Calculated properties

We ran GGA-PBE on hexagonal Sc5Ga3 (#193) and found that its volume of the conventional unit cell (16 atoms) is 338.7 Å³ and its volume per atom is 21.17 Å³.
When rhombohedral Ni4AgAuSn2 (#160) is calculated with PET-OMat-S (machine-learned potential), the unit cell volume (hexagonal axes, 24 atoms) is 362.1 Å³ and the volume per atom is 15.09 Å³.
When rhombohedral BiSb (#160) is calculated with DFT-LDA, the volume of the conventional unit cell (hexagonal axes) is 187.5 Å³ and the number of formula units Z is 3.
We ran GGA-PBEsol on Ge4S2SeTe (Cm) and found that its unit-cell volume is 347.9 Å³ and its number of formula units Z is 2.
We ran GGA-PBE on cubic NiCu2Ti (#216) and found that its volume of the unit cell is 203.8 Å³ and its number of formula units Z is 4.
When tetragonal La4Sc2O (#139) is calculated with MACE-MPA-0 (machine-learned potential), the cell volume is 423.6 Å³, the number of formula units Z is 2 and the volume per atom is 30.26 Å³.
When orthorhombic Li2GeVO4 (#31) is calculated with PBE+U, the unit-cell volume (Z = 2) is 180.8 Å³ and the volume per atom is 11.30 Å³.
When orthorhombic NaLaNb4O12 (#25) is calculated with r2SCAN meta-GGA, the unit cell volume is 481.0 Å³ and the number of atoms in the cell is 36.
We ran MACE-MPA-0 (machine-learned potential) on monoclinic In2GeSiO7 (#8) and found that its volume of the unit cell is 284.9 Å³ and its number of formula units Z is 2.
We ran r2SCAN+rVV10 on orthorhombic Na2PdAs2 (#63) and found that its unit cell volume (20 atoms) is 445.8 Å³.
When calomel (HgCl) is calculated with r2SCAN+rVV10, the conventional cell volume (8 atoms) is 215.7 Å³ and the volume per atom is 26.96 Å³.
When GaAsO4 (P6222) is calculated with r2SCAN meta-GGA, the unit cell volume (Z = 3) is 301.7 Å³.